At the rev-vdW-DF2 level, Al2GaPAs2 [Imm2] shows a unit cell volume (12 atoms) of 271.6 Å³.
According to AM05, ScInGaCrO6 [R3] has a unit cell volume (hexagonal axes, 30 atoms) of 329.1 Å³.
According to r²SCAN, chalcopyrite AgFeSe2 has a unit cell volume of 384.2 Å³ and a number of atoms in the cell of 16.
According to r²SCAN, NbPdAg [I4mm] has a unit cell volume of 99.31 Å³, a number of atoms in the cell of 6 and a volume per atom of 16.55 Å³.
According to rev-vdW-DF2, CuSnO2 [P4mm] has a unit cell volume (4 atoms) of 64.34 Å³.
According to r²SCAN, CuIn2Si2N5 [R-3m] has a unit cell volume (hexagonal axes) of 345.9 Å³ and a number of formula units Z of 3.
According to LDA, KNaTeBr6 [P312] has a unit cell volume (9 atoms) of 291.8 Å³.
According to PET-OMat-S (machine-learned potential), Au4InSb3 [Cmmm] has a unit cell volume of 380.8 Å³ and a number of formula units Z of 2.
At the GGA-PBEsol level, In2Al8P5Sb4As [Cm] shows a unit cell volume of 1012 Å³ and a number of formula units Z of 2.
At the r²SCAN level, Zr6ON2 [Pnnm] shows a unit cell volume of 290.0 Å³ and a number of formula units Z of 2.
According to r²SCAN, Pt5Si [P-1] has a unit cell volume (6 atoms) of 91.07 Å³.
According to r²SCAN, La3Ni2Pt13 [P6/mmm] has a unit cell volume of 325.1 Å³ and a number of atoms in the cell of 18.